1. ScBeGe in P63/mmc: DFT (r2SCAN) cell volume 93.48 Å³, number of formula units Z 2, volume per atom 15.58 Å³
2. Sb2SO6 in C2/c: PET-MAD-S 1.6 (machine-learned potential) cell volume 511.6 Å³, number of formula units Z 4
3. triclinic CrI5Mn in P-1, no. 2: r²SCAN+U+rVV10 cell volume 470.3 Å³, number of atoms in the cell 14
4. rhombohedral NaO6RuSr3 in R-3c, no. 167: DFT (r2SCAN) cell volume (hexagonal axes, Z = 6) 924.7 Å³
5. hexagonal Te5TlZr4 in P-6m2, no. 187: r²SCAN+rVV10 cell volume (Z = 1) 261.0 Å³, volume per atom 26.10 Å³
6. tetragonal As32Si8Sn7TiZn16 in P-4, no. 81: r²SCANh cell volume (64 atoms) 1479 Å³, volume per atom 23.11 Å³
7. monoclinic Ge2IrMn in C2/m, no. 12: DFT (r2SCAN) cell volume 249.4 Å³, number of atoms in the cell 16, volume per atom 15.59 Å³
8. ZnGeN2 in R-3m: PET-MAD-S 1.6 (machine-learned potential) cell volume (hexagonal axes, Z = 3) 113.9 Å³
9. cubic AgFe4InO8 in F-43m, no. 216: MACE-MPA-0 (machine-learned potential) (remark: not the ground state) cell volume 687.9 Å³, number of atoms in the cell 56
10. tetragonal Ag4In3 in I4/mmm, no. 139: MACE-MPA-0 (machine-learned potential) cell volume (Z = 2) 289.8 Å³
11. trigonal Ag4Ca3La2 in P-3m1, no. 164: DFT (r2SCAN) cell volume 250.5 Å³, number of atoms in the cell 9, volume per atom 27.83 Å³
12. Ni2InSb in Fm-3m: DFT (PBEsol) cell volume 250.4 Å³, number of formula units Z 4